First-principles data

BaAl₂HfO₆ (#123)
functional: r²SCAN
volume of the conventional unit cell (10 atoms): 103.8 Å³